First-principles data

[DFT (r2SCAN)] baddeleyite-type hafnia, nitrogen–fluorine complex (N_i–F_O) (remark: F_O–N_i(-2) can rearrange into a lower defect; F_O–N_i can rearrange into a lower defect): transition level above valence band (0/-2) = 2.48 eV